First-principles data

At the r2SCAN+rVV10 level, InCuAl2O5 (#156) shows a net moment of 0.01 μB/atom.
According to r2SCAN+D3(BJ), HfSn2S4Se2 (C2/m) has a volume of 23.9 Å³/atom.
At the DFT (r2SCAN) level, VRh3 (Pm-3m) shows a rms displacement along one axis at 0 K (V) of 0.043 Å and a rms displacement along one axis at 0 K (Rh) of 0.032 Å.
At the r2SCAN+rVV10 level, amorphous germanium-arsenic-selenium (34 at.% Ge, 29 at.% As and 37 at.% Se) (remark: a learned potential made the glass) shows a density of 4.70 g/cm³.
At the r2SCAN+rVV10 level, Ag2SiSe3 (#9) shows an energy of formation of -0.32 eV/atom.
At the DFT (LDA) level, NiLiRb2F6 (#225) (ferromagnetic configuration) shows a density of states within about 0.4 eV of the Fermi level of 0.271 states/eV per atom, a spin polarisation near the Fermi level of 91.07 % and a largest spin moment on one atom of 0.769 μB.
At the r2SCAN with HSE06 band edges level, Tm(Pt) in platinum(IV) fluoride (#43) (remark: further charges may be stable) shows an emission width at 300 K (electron capture at charge 0) of 0.52 eV.
According to DFT (r2SCAN), Zn7Pt3Pd (#63) has a colour CIELAB (L*) of 81, a colour CIELAB (a*) of -1, a colour CIELAB (b*) of 9 and a colour CIELAB (C*) of 9.